compound	space group	functional	result
CrRbP$_2$Se$_5$S$_2$	C2	r2SCAN+rVV10	shortest P–S distance 2.02 Å; shortest P–Se distance 2.19 Å; shortest Cr–S distance 2.44 Å; shortest Rb–S distance 3.50 Å
Rb3Au2TlSb2	Pm	r2SCAN+rVV10	shortest Au–Sb distance 2.64 Å; shortest Au–Tl distance 3.26 Å; shortest Rb–Au distance 3.51 Å; shortest Rb–Sb distance 3.57 Å
Cs3KCl4	Cmmm	r2SCAN+rVV10	shortest K–Cl distance 3.23 Å; shortest Cs–Cl distance 3.39 Å
La4BiSb2	I-42d	r2SCAN+rVV10	shortest La–Sb distance 3.21 Å; shortest La–Bi distance 3.28 Å
Al$_2$InSr$_8$	Immm	r²SCAN	shortest Sr–Al distance 3.48 Å; minimum Sr–Sr interatomic distance 3.51 Å; shortest Sr–In distance 3.68 Å
C19H18O3	Cc	r2SCAN+rVV10	shortest C–H distance 1.08 Å; shortest C–O distance 1.36 Å; minimum C–C interatomic distance 1.37 Å
Rb3Sc3CrSe8	R-3m	r2SCAN+rVV10	shortest Cr–Se distance 2.60 Å; shortest Sc–Se distance 2.70 Å; shortest Rb–Se distance 3.36 Å
Sr6CuBi2	P-62m	r2SCAN+rVV10	shortest Sr–Cu distance 3.28 Å; shortest Sr–Bi distance 3.43 Å